crystal & symmetry & system & method & median mean free path of heat carriers [nm] & median heat-carrier speed [km s⁻¹] & κ-weighted median phonon relaxation time [ps] \\
\hline
Ge(TeO$_3$)$_2$ & P2$_1$/c, monoclinic & at T = 300 K & r²SCAN & 60 & 2.3 & 22 \\